Pd4Gd3 [No. 148]
functional: r2SCAN, quasi-harmonic to first order, at constant pressure, with the electrons' part, if any
heat capacity at constant pressure at 300 K by r2SCAN: 177.1 J/(mol K)

Nb3CuO8 [No. 14]
functional: r2SCAN, quasi-harmonic to first order, at constant pressure, with the electrons' part, if any
heat capacity at constant pressure at 300 K by r2SCAN: 234 J/(mol K)

antiperovskite InTi3N
functional: r2SCAN, quasi-harmonic to first order, at constant pressure, with the electrons' part, if any
heat capacity at constant pressure at 300 K by r2SCAN: 111.0 J/(mol K)

beta-MoSi2 [No. 180]
functional: r2SCAN, quasi-harmonic to first order, at constant pressure, with the electrons' part, if any
heat capacity at constant pressure at 300 K by r2SCAN: 64.2 J/(mol K)
measured: MoSi2 (tetragonal, I4/mmm): heat capacity = 63.6 J/(mol K) (273 K)

ZrGeO4 [I41/amd]
functional: r2SCAN, quasi-harmonic to first order, at constant pressure, with the electrons' part, if any
heat capacity at constant pressure at 300 K by r2SCAN: 109.2 J/(mol K)

rock-salt BaO
functional: r2SCAN, quasi-harmonic to first order, at constant pressure, with the electrons' part, if any
heat capacity at constant pressure at 300 K by r2SCAN: 48.2 J/(mol K)
measured: heat capacity = 47 J/(mol K) (298 K)

Ni2VNb3 [No. 42]
functional: r2SCAN, quasi-harmonic to first order, at constant pressure, with the electrons' part, if any
heat capacity at constant pressure at 300 K by r2SCAN: 145.8 J/(mol K)

Ti2InN [P63/mmc]
functional: r2SCAN+rVV10, quasi-harmonic to first order, at constant pressure, with the electrons' part, if any
heat capacity at constant pressure at 300 K by r2SCAN: 85.2 J/(mol K)

ScLaSe3 [No. 62]
functional: r2SCAN, quasi-harmonic to first order, at constant pressure, with the electrons' part, if any
heat capacity at constant pressure at 300 K by r2SCAN: 121.5 J/(mol K)

Hf7Ca2O16 [No. 148]
functional: r2SCAN, quasi-harmonic to first order, at constant pressure, with the electrons' part, if any
heat capacity at constant pressure at 300 K by r2SCAN: 490 J/(mol K)

CoFe7 [No. 229]
functional: r2SCAN, quasi-harmonic to first order, at constant pressure, with the electrons' part, if any
heat capacity at constant pressure at 300 K by r2SCAN: 188.0 J/(mol K)

Eu3SnO [Pm-3m]
functional: r2SCAN, quasi-harmonic to first order, at constant pressure, with the electrons' part, if any
heat capacity at constant pressure at 300 K by r2SCAN: 123.5 J/(mol K)

Sn4Ca3SrO12 [No. 6]
functional: r2SCAN, quasi-harmonic to first order, at constant pressure, with the electrons' part, if any
heat capacity at constant pressure at 300 K by r2SCAN: 402 J/(mol K)

Th6Mn23-type Fe23Zr6
functional: r2SCAN, quasi-harmonic to first order, at constant pressure, with the electrons' part, if any
heat capacity at constant pressure at 300 K by r2SCAN: 684 J/(mol K)

Fe5Co24 [I-43m]
functional: r2SCAN, quasi-harmonic to first order, at constant pressure, with the electrons' part, if any
heat capacity at constant pressure at 300 K by r2SCAN: 699 J/(mol K)

SnPbSe2 [No. 166]
functional: r2SCAN+rVV10, quasi-harmonic to first order, at constant pressure, with the electrons' part, if any
heat capacity at constant pressure at 300 K by r2SCAN: 105.2 J/(mol K)